Computed values

formula, symmetry, case, method, result
K6MnS4, "P63mc, #186", 300 K, r²SCAN+rVV10, lattice thermal conductivity 1.4 W/(m K); isotopically pure lattice thermal conductivity 1.4 W/(m K); lattice thermal conductivity in 100 nm grains 1.1 W/(m K); lattice thermal diffusivity 1.0 mm²/s; isochoric heat capacity 1.37 MJ/(m³ K); heat capacity weighted anharmonic linewidth percent of frequency 3.1
Ba2Pd2Au, "Cmce, #64", -, PBEsol, bulk modulus 57 GPa